CaLaCrVO6 in #7 was studied in r2SCAN+U, where its ΔE_f equals -3.06 eV per atom.

ordered CaAu2In0.5Ga1.5 in #115 was studied in r²SCAN, where its hyperbolic spectral bandwidth Δ(ħω) equals 0.00 eV and its mean imaginary dielectric constant ε₂ due to interband transitions at wavelengths of 800 to 2500 nm equals 38.

Within HSE06, Ba5Bi2O2 in P4/mmm is found to have a calculated VBM–CBM gap of 0.72 eV.

Within OFR2, Hg5ZnSe5Te in P3 (+2% biaxial strain in the (0001) plane) is found to have a cell volume per atom of 29.4 Å³ per atom.